When cubic Sb2Sn2O7 (No. 227) is calculated with PBEsol, the volume of the conventional unit cell is 1163 Å³, the number of atoms in the cell is 88 and the volume per atom is 13.21 Å³.
When UOF4 (R3m) is calculated with r²SCAN+rVV10, the unit cell volume (hexagonal axes, Z = 9) is 841.9 Å³ and the volume per atom is 15.59 Å³.
We ran r²SCAN+rVV10 on RbBeP (C2/m) and found that its cell volume V is 290.6 Å³ and its number of formula units Z is 4.
When trigonal Pt3S2Se4 (No. 156) is calculated with r²SCAN+D3(BJ)-ATM (remark: doubtful: it relaxed to a cell whose proportions differ from the given one's by over 8%), the cell volume V (Z = 1) is 185.8 Å³ and the volume per atom is 20.65 Å³.
When SiGe (Cm) is calculated with PBEsol, the unit-cell volume is 514.8 Å³ and the number of formula units Z is 12.
When rhombohedral ordered GaP0.2As0.8 (No. 166) is calculated with r2SCAN, the cell volume (hexagonal axes, 30 atoms) is 554.0 Å³.
When trigonal ordered Sn1.5Ge0.5C (No. 156) is calculated with MACE-MPA-0 (machine-learned potential), the volume of the conventional unit cell (6 atoms) is 120.2 Å³ and the volume per atom is 20.04 Å³.
When KScTe2 (P3m1) is calculated with r²SCAN+rVV10, the cell volume (Z = 1) is 140.8 Å³ and the volume per atom is 35.19 Å³.
We ran PBEsol on orthorhombic CoSi2 (No. 58) and found that its unit-cell volume (6 atoms) is 78.37 Å³ and its volume per atom is 13.06 Å³.
We ran r²SCAN+rVV10 on triclinic CsPb2HgBr8 (No. 2) and found that its cell volume V (Z = 1) is 397.7 Å³ and its volume per atom is 33.14 Å³.
When cotunnite-type CaH2 is calculated with PET-MAD-S 1.6+D3(BJ) (machine-learned potential), the unit cell volume is 138.2 Å³ and the number of formula units Z is 4.
We ran r2SCAN on MgGa2Se4 (Fd-3m) and found that its unit cell volume is 1284 Å³ and its number of atoms in the cell is 56.
When tetragonal Zr2Ti4CuAgN2 (No. 139) is calculated with r2SCAN, the cell volume V (Z = 2) is 300.1 Å³.
We ran PBEsol on monoclinic Te3SeO8 (No. 5) and found that its unit cell volume is 345.6 Å³, its number of formula units Z is 2 and its volume per atom is 14.40 Å³.
When B2 ScAg is calculated with r2SCAN, the cell volume V is 40.01 Å³ and the number of formula units Z is 1.
We ran PET-OMAD-S (machine-learned potential) on orthorhombic ZrTiSi4 (No. 38) and found that its cell volume is 181.3 Å³ and its number of formula units Z is 2.
When orthorhombic SrAgPO4 (No. 63) is calculated with PBEsol, the volume of the unit cell (Z = 4) is 388.3 Å³.
We ran PBEsol on monoclinic In4(P2S6)3 (No. 14) and found that its unit cell volume (56 atoms) is 1271 Å³.
When rutile-type RuO2 is calculated with MACE-MPA-0 (machine-learned potential), the volume of the unit cell (6 atoms) is 65.84 Å³ and the volume per atom is 10.97 Å³.
We ran vdW-DF on rhombohedral ordered Ga0.5Al1.5O3 (No. 146) and found that its cell volume V (hexagonal axes, 30 atoms) is 280.4 Å³.
We ran LDA on rhombohedral NbSe2 (No. 166) and found that its volume of the unit cell (hexagonal axes) is 188.4 Å³ and its number of atoms in the cell is 9.
When monoclinic LiYBr4 (No. 12) is calculated with rVV10, the volume of the unit cell is 351.2 Å³, the number of atoms in the cell is 12 and the volume per atom is 29.26 Å³.
When Pb2SSe (R-3m) is calculated with PET-MAD-S 1.6 (machine-learned potential), the cell volume (hexagonal axes) is 337.5 Å³ and the number of formula units Z is 3.
When CrAl4 (Im-3m) is calculated with LDA, the unit cell volume (10 atoms) is 175.5 Å³.
We ran PET-OMat-S (machine-learned potential) on tetragonal MgCoIr2B (No. 123) and found that its unit-cell volume is 65.88 Å³ and its number of atoms in the cell is 5.
When orthorhombic TaNbAsBi (No. 44) is calculated with PBE, the unit-cell volume (8 atoms) is 163.2 Å³ and the volume per atom is 20.40 Å³.
We ran r2SCAN on orthorhombic LuY2BeB5 (No. 38) and found that its conventional cell volume is 224.5 Å³ and its number of formula units Z is 2.
When ZnTe (P4/nmm) is calculated with rVV10, the cell volume V (Z = 2) is 112.9 Å³.
When pyrite-type NiSe2 (No. 205) is calculated with r2SCAN, the conventional cell volume is 219.7 Å³ and the number of atoms in the cell is 12.
We ran r²SCAN+SOC on monoclinic Sc6Bi2SbS3 (No. 12) and found that its volume of the unit cell is 520.0 Å³, its number of formula units Z is 2 and its volume per atom is 21.67 Å³.
We ran r2SCAN on rhombohedral CdAlBiSe (No. 160) and found that its unit cell volume (hexagonal axes, Z = 3) is 364.8 Å³.
When rhombohedral KTmO2 (No. 166) is calculated with MACE-MPA-0 (machine-learned potential), the volume of the unit cell (hexagonal axes, 12 atoms) is 191.0 Å³.